DFT results

compound & symmetry & theory & result \\
\hline
MgScZrN3 & Imm2 & AFQMC on cohesion (against r²SCAN) & change in cohesive energy on going from DFT to auxiliary-field QMC 0.05 eV atom⁻¹ \\
CaPd3Sn2 & Pnma & DFT-r2SCAN & theoretical VBM–CBM gap 0.00 eV \\
Rb3Np2PuS6 & No. 12 & r²SCAN+rVV10 & electron effective mass along [010] 2.1 m₀; effective mass of electrons along the crystallographic a axis 4.3 m₀; effective mass of electrons along the ab-plane normal 46 m₀ \\
MoPt2-type WPt2 & - & PBEsol+SOC & superconducting gap parameter Δ 0.074 meV; London penetration depth λL 41 nm; SC coherence length (ξ) 1100 nm; electronic specific heat coefficient γ including electron-phonon enhancement 5.8 mJ/(K² mol of formula units); spin-summed Fermi-level DOS 0.58 per eV per atom; free-carrier plasma frequency 5.7 eV \\